tetragonal Ti5MoCo4 (space group P4/mmm) by r2SCAN meta-GGA => energy above the ground-state hull 25 meV per atom, crystal binding energy relative to isolated atoms 5.12 eV/atom, density of states at the Fermi energy 0.66 per eV per atom, bare linear specific-heat coefficient γ_b 15.4 mJ/(mol K²), density ρ 6.85 g cm⁻³
monoclinic Rb5SrBr6 (space group C2/m) by r²SCAN+rVV10 => energy above the ground-state hull 64 meV per atom, crystal binding energy relative to isolated atoms 3.15 eV/atom, density of states at the Fermi energy 0.20 per eV per atom, bare linear specific-heat coefficient γ_b 5.6 mJ/(mol K²), density ρ 3.37 g cm⁻³